First-principles data

Task: estimate the r2SCAN result for B<sub>2</sub>PtRh<sub>2</sub> (space group Cc, No. 9).
Answer: Im ε<sub>inter</sub> at ħω = 3 eV 16 and Im ε<sub>inter</sub> at ħω = 5 eV 11

Q: What does r2SCAN give for Pt<sub>5</sub>SbZr (space group P4/mmm, No. 123)?
A: The Im ε<sub>inter</sub> at ħω = 3 eV is 16 and the Im ε<sub>inter</sub> at ħω = 5 eV is 9.4.

Task: estimate the r2SCAN result for Pd7BiSb2 (space group I4/mmm).
Answer: Im ε<sub>inter</sub> at ħω = 3 eV 9.8 and Im ε<sub>inter</sub> at ħω = 5 eV 6.0

Q: What does r2SCAN give for Li<sub>3</sub>Pd<sub>4</sub>Sb (space group I4/mmm, No. 139)?
A: The Im ε<sub>inter</sub> at ħω = 3 eV is 9.1 and the Im ε<sub>inter</sub> at ħω = 5 eV is 4.0.

Task: estimate the r2SCAN result for HfGa3Al2 (space group Cmmm).
Answer: Im ε<sub>inter</sub> at ħω = 3 eV 28 and Im ε<sub>inter</sub> at ħω = 5 eV 7.5

Q: What does r2SCAN give for InNiSn (space group F-43m, No. 216)?
A: The Im ε<sub>inter</sub> at ħω = 3 eV is 12 and the Im ε<sub>inter</sub> at ħω = 5 eV is 8.2.

Q: What does r2SCAN give for Ca4In5Sn2 (space group P2/m)?
A: The Im ε<sub>inter</sub> at ħω = 3 eV is 11 and the Im ε<sub>inter</sub> at ħω = 5 eV is 4.7.

Q: What does r2SCAN give for InIrSm (space group P-62m, No. 189)?
A: The Im ε<sub>inter</sub> at ħω = 3 eV is 18 and the Im ε<sub>inter</sub> at ħω = 5 eV is 8.2.

Q: What does r2SCAN give for HfNi<sub>9</sub>Sn<sub>2</sub> (space group P4/mmm, No. 123)?
A: The Im ε<sub>inter</sub> at ħω = 0.5 eV is 35, the Im ε<sub>inter</sub> at ħω = 0.75 eV is 52, the Im ε<sub>inter</sub> at ħω = 1 eV is 71, the Im ε<sub>inter</sub> at ħω = 1.25 eV is 54, the Im ε<sub>inter</sub> at ħω = 1.5 eV is 49 and the Im ε<sub>inter</sub> at ħω = 2 eV is 23.

Task: estimate the r2SCAN result for AuNb<sub>5</sub>Rh<sub>6</sub> (space group Immm, No. 71).
Answer: Im ε<sub>inter</sub> at ħω = 3 eV 24 and Im ε<sub>inter</sub> at ħω = 5 eV 11

Task: estimate the r2SCAN result for B<sub>2</sub>CLa (space group R-3m, No. 166).
Answer: Im ε<sub>inter</sub> at ħω = 0.5 eV 19, Im ε<sub>inter</sub> at ħω = 0.75 eV 18, Im ε<sub>inter</sub> at ħω = 1 eV 11, Im ε<sub>inter</sub> at ħω = 1.25 eV 9.9, Im ε<sub>inter</sub> at ħω = 1.5 eV 11 and Im ε<sub>inter</sub> at ħω = 2 eV 11

Q: What does r2SCAN give for InLa<sub>2</sub>Mg<sub>3</sub>Ni<sub>2</sub> (space group Cm, No. 8)?
A: The Im ε<sub>inter</sub> at ħω = 0.5 eV is 61, the Im ε<sub>inter</sub> at ħω = 0.75 eV is 41, the Im ε<sub>inter</sub> at ħω = 1 eV is 30, the Im ε<sub>inter</sub> at ħω = 1.25 eV is 23, the Im ε<sub>inter</sub> at ħω = 1.5 eV is 24 and the Im ε<sub>inter</sub> at ħω = 2 eV is 27.

Task: estimate the r2SCAN+U result for CaO<sub>12</sub>Pd<sub>3</sub>V<sub>4</sub> (space group R-3, No. 148).
Answer: Im ε<sub>inter</sub> at ħω = 3 eV 4.7 and Im ε<sub>inter</sub> at ħω = 5 eV 8.2

Task: estimate the r2SCAN result for CuGeMg<sub>2</sub> (space group P2<sub>1</sub>/m, No. 11).
Answer: Im ε<sub>inter</sub> at ħω = 3 eV 21 and Im ε<sub>inter</sub> at ħω = 5 eV 5.0

Q: What does r2SCAN give for Al<sub>3</sub>MgPt (space group P2<sub>1</sub>/m, No. 11)?
A: The Im ε<sub>inter</sub> at ħω = 3 eV is 14 and the Im ε<sub>inter</sub> at ħω = 5 eV is 5.2.

Task: estimate the r2SCAN result for CrAg8 (space group I4/mmm).
Answer: Im ε<sub>inter</sub> at ħω = 0.5 eV 120, Im ε<sub>inter</sub> at ħω = 0.75 eV 74, Im ε<sub>inter</sub> at ħω = 1 eV 31, Im ε<sub>inter</sub> at ħω = 1.25 eV 16, Im ε<sub>inter</sub> at ħω = 1.5 eV 11 and Im ε<sub>inter</sub> at ħω = 2 eV 6.5